We ran r²SCAN on ZnCu3La2 in Fmmm, #69 and found that its interband ε2 at 3 eV is 8.5 and its interband ε2 at 5 eV is 5.2.

We ran r²SCAN on Ni2La3Ge7 in Cmmm, #65 and found that its interband ε2 at 3 eV is 15 and its interband ε2 at 5 eV is 9.0.

When ZnPt4Mg2Si3 in P-4m2, #115 is calculated with r²SCAN, the interband ε2 at 0.5 eV is 79, the interband ε2 at 0.75 eV is 61, the interband ε2 at 1 eV is 42, the interband ε2 at 1.25 eV is 33, the interband ε2 at 1.5 eV is 28 and the interband ε2 at 2 eV is 18.

We ran r²SCAN on Ti2CTe in P63/mmc and found that its interband ε2 at 0.5 eV is 64, its interband ε2 at 0.75 eV is 45, its interband ε2 at 1 eV is 34, its interband ε2 at 1.25 eV is 28, its interband ε2 at 1.5 eV is 19 and its interband ε2 at 2 eV is 13.

When Zn2Pd4Ba3 in C2/m, #12 is calculated with r²SCAN, the interband ε2 at 3 eV is 8.9 and the interband ε2 at 5 eV is 4.3.

We ran r²SCAN on Rh2ScP2 in I4/mmm, #139 and found that its interband ε2 at 3 eV is 11 and its interband ε2 at 5 eV is 8.2.

When CeMgRuRh in Pmmm is calculated with r²SCAN, the interband ε2 at 3 eV is 23 and the interband ε2 at 5 eV is 11.

We ran r²SCAN on TaNi7As2 in I4/mmm and found that its interband ε2 at 0.5 eV is 70, its interband ε2 at 0.75 eV is 60, its interband ε2 at 1 eV is 34, its interband ε2 at 1.25 eV is 45, its interband ε2 at 1.5 eV is 43 and its interband ε2 at 2 eV is 25.

We ran r²SCAN on TiRh5 in Cmmm and found that its interband ε2 at 3 eV is 27 and its interband ε2 at 5 eV is 5.7.

We ran r²SCAN on Mg2BaLi2Ge2 in R-3m, #166 and found that its interband ε2 at 0.5 eV is 0.43, its interband ε2 at 0.75 eV is 0.49, its interband ε2 at 1 eV is 2.3, its interband ε2 at 1.25 eV is 9.9, its interband ε2 at 1.5 eV is 14 and its interband ε2 at 2 eV is 16.

We ran r²SCAN on PtCo in C2/m, #12 and found that its interband ε2 at 3 eV is 15 and its interband ε2 at 5 eV is 6.4.

When ZnCa12Sr3 in P4/mmm, #123 is calculated with r²SCAN, the interband ε2 at 3 eV is 2.5 and the interband ε2 at 5 eV is 2.7.

When AlPd12Mg3 in P4/mmm, #123 is calculated with r²SCAN, the interband ε2 at 0.5 eV is 98, the interband ε2 at 0.75 eV is 52, the interband ε2 at 1 eV is 27, the interband ε2 at 1.25 eV is 18, the interband ε2 at 1.5 eV is 18 and the interband ε2 at 2 eV is 19.

When RhRuMgPu in F-43m, #216 is calculated with r²SCAN, the interband ε2 at 3 eV is 18 and the interband ε2 at 5 eV is 9.9.

We ran r²SCAN on CuNi2Si4 in R-3m, #166 and found that its interband ε2 at 0.5 eV is 21, its interband ε2 at 0.75 eV is 16, its interband ε2 at 1 eV is 15, its interband ε2 at 1.25 eV is 13, its interband ε2 at 1.5 eV is 13 and its interband ε2 at 2 eV is 16.

When Bi2Rh3La2 in I213, #199 is calculated with r²SCAN, the interband ε2 at 0.5 eV is 58, the interband ε2 at 0.75 eV is 43, the interband ε2 at 1 eV is 30, the interband ε2 at 1.25 eV is 21, the interband ε2 at 1.5 eV is 19 and the interband ε2 at 2 eV is 14.

We ran r²SCAN on PrPd2Ge in Pnma and found that its interband ε2 at 3 eV is 13 and its interband ε2 at 5 eV is 7.4.

When Ag3Ga6Al in P-3m1 is calculated with r²SCAN, the interband ε2 at 0.5 eV is 206, the interband ε2 at 0.75 eV is 106, the interband ε2 at 1 eV is 67, the interband ε2 at 1.25 eV is 45, the interband ε2 at 1.5 eV is 35 and the interband ε2 at 2 eV is 27.

When BaGeP in P21/m is calculated with r2SCAN+rVV10, the interband ε2 at 3 eV is 5.9 and the interband ε2 at 5 eV is 8.8.

We ran r²SCAN on W3Y2Si4 in P21/c, #14 and found that its interband ε2 at 0.5 eV is 75, its interband ε2 at 0.75 eV is 39, its interband ε2 at 1 eV is 30, its interband ε2 at 1.25 eV is 28, its interband ε2 at 1.5 eV is 23 and its interband ε2 at 2 eV is 19.

When Ni2SbSe2 in P63/mmc, #194 is calculated with r2SCAN+rVV10, the interband ε2 at 0.5 eV is 43, the interband ε2 at 0.75 eV is 34, the interband ε2 at 1 eV is 22, the interband ε2 at 1.25 eV is 32, the interband ε2 at 1.5 eV is 22 and the interband ε2 at 2 eV is 19.

We ran r²SCAN on Ni2CaSi in Pmmn, #59 and found that its interband ε2 at 3 eV is 8.9 and its interband ε2 at 5 eV is 5.5.

We ran r²SCAN on Ti2NiZn in P4/mmm and found that its interband ε2 at 3 eV is 16 and its interband ε2 at 5 eV is 9.4.

When GaIn2Sr in Amm2, #38 is calculated with r²SCAN, the interband ε2 at 3 eV is 13 and the interband ε2 at 5 eV is 3.4.